{"compound": "NH₄MnAs₃S₆", "space_group": "R3", "method": "DFT (r2SCAN)", "average frequency weighted by the N partial VDOS [cm⁻¹]": 576, "average frequency weighted by the H partial VDOS [cm⁻¹]": 1687, "average frequency weighted by the Mn partial VDOS [cm⁻¹]": 134, "average frequency weighted by the As partial VDOS [cm⁻¹]": 167, "average frequency weighted by the S partial VDOS [cm⁻¹]": 221}
{"compound": "CrPSeS₃", "space_group": "C2/m", "method": "r2SCAN+rVV10", "average frequency weighted by the Cr partial VDOS [cm⁻¹]": 232, "average frequency weighted by the P partial VDOS [cm⁻¹]": 391, "average frequency weighted by the Se partial VDOS [cm⁻¹]": 156, "average frequency weighted by the S partial VDOS [cm⁻¹]": 259}
{"compound": "ordered Hf₀.₂₅Ti₀.₇₅N", "space_group": "Pm-3m", "method": "DFT (r2SCAN)", "average frequency weighted by the Hf partial VDOS [cm⁻¹]": 163, "average frequency weighted by the Ti partial VDOS [cm⁻¹]": 226, "average frequency weighted by the N partial VDOS [cm⁻¹]": 517}
{"compound": "NH₄NaPO₃F·H₂O", "space_group": "Pc", "method": "r2SCAN+rVV10", "average frequency weighted by the Na partial VDOS [cm⁻¹]": 199, "average frequency weighted by the P partial VDOS [cm⁻¹]": 632, "average frequency weighted by the O partial VDOS [cm⁻¹]": 453, "average frequency weighted by the N partial VDOS [cm⁻¹]": 620, "average frequency weighted by the H partial VDOS [cm⁻¹]": 1728, "average frequency weighted by the F partial VDOS [cm⁻¹]": 329}
{"compound": "orthoferrite TbFeO₃", "method": "r2SCAN+U", "average frequency weighted by the Tb partial VDOS [cm⁻¹]": 132, "average frequency weighted by the Fe partial VDOS [cm⁻¹]": 260, "average frequency weighted by the O partial VDOS [cm⁻¹]": 417}
{"compound": "Cr₃MnCu₂Se₈", "space_group": "R-3m", "method": "DFT (r2SCAN)", "average frequency weighted by the Cu partial VDOS [cm⁻¹]": 140, "average frequency weighted by the Mn partial VDOS [cm⁻¹]": 202, "average frequency weighted by the Cr partial VDOS [cm⁻¹]": 216, "average frequency weighted by the Se partial VDOS [cm⁻¹]": 157}
{"compound": "KPrSiSe4", "space_group": "P21", "method": "r2SCAN+rVV10", "average frequency weighted by the K partial VDOS [cm⁻¹]": 95, "average frequency weighted by the Pr partial VDOS [cm⁻¹]": 104, "average frequency weighted by the Si partial VDOS [cm⁻¹]": 375, "average frequency weighted by the Se partial VDOS [cm⁻¹]": 135}
{"compound": "Ni(VO)₂(PO₄)₂·4H₂O", "space_group": "I4/m", "method": "r2SCAN+U", "average frequency weighted by the Ni partial VDOS [cm⁻¹]": 211, "average frequency weighted by the V partial VDOS [cm⁻¹]": 361, "average frequency weighted by the H partial VDOS [cm⁻¹]": 1710, "average frequency weighted by the P partial VDOS [cm⁻¹]": 637, "average frequency weighted by the O partial VDOS [cm⁻¹]": 482}
{"compound": "holmium chromate", "space_group": "I4₁22", "method": "r2SCAN+U", "average frequency weighted by the Ho partial VDOS [cm⁻¹]": 131, "average frequency weighted by the Cr partial VDOS [cm⁻¹]": 405, "average frequency weighted by the O partial VDOS [cm⁻¹]": 426}
{"compound": "CoTb₇I₁₂", "space_group": "R-3", "method": "r2SCAN+rVV10", "average frequency weighted by the Tb partial VDOS [cm⁻¹]": 102, "average frequency weighted by the Co partial VDOS [cm⁻¹]": 239, "average frequency weighted by the I partial VDOS [cm⁻¹]": 78}
{"compound": "Sr₃SeS₂", "space_group": "P-3m1", "method": "r2SCAN+rVV10", "average frequency weighted by the Sr partial VDOS [cm⁻¹]": 121, "average frequency weighted by the Se partial VDOS [cm⁻¹]": 128, "average frequency weighted by the S partial VDOS [cm⁻¹]": 199}
{"compound": "TiAlYO₅", "space_group": "Pbam", "method": "DFT (r2SCAN)", "average frequency weighted by the Y partial VDOS [cm⁻¹]": 182, "average frequency weighted by the Al partial VDOS [cm⁻¹]": 424, "average frequency weighted by the Ti partial VDOS [cm⁻¹]": 366, "average frequency weighted by the O partial VDOS [cm⁻¹]": 467}
{"compound": "MnNa₂Te₂", "space_group": "Ibam", "method": "r2SCAN+rVV10", "average frequency weighted by the Na partial VDOS [cm⁻¹]": 130, "average frequency weighted by the Mn partial VDOS [cm⁻¹]": 165, "average frequency weighted by the Te partial VDOS [cm⁻¹]": 88}
{"compound": "CsCl-type InPd", "method": "DFT (r2SCAN)", "average frequency weighted by the Pd partial VDOS [cm⁻¹]": 87, "average frequency weighted by the In partial VDOS [cm⁻¹]": 119}
{"compound": "potassium pyrosulfate", "space_group": "C2/c", "method": "DFT (r2SCAN)", "average frequency weighted by the K partial VDOS [cm⁻¹]": 122, "average frequency weighted by the S partial VDOS [cm⁻¹]": 665, "average frequency weighted by the O partial VDOS [cm⁻¹]": 502}
{"compound": "K2LiCdCl5", "space_group": "Cmc21", "method": "r2SCAN+rVV10", "average frequency weighted by the K partial VDOS [cm⁻¹]": 116, "average frequency weighted by the Li partial VDOS [cm⁻¹]": 323, "average frequency weighted by the Cd partial VDOS [cm⁻¹]": 97, "average frequency weighted by the Cl partial VDOS [cm⁻¹]": 148}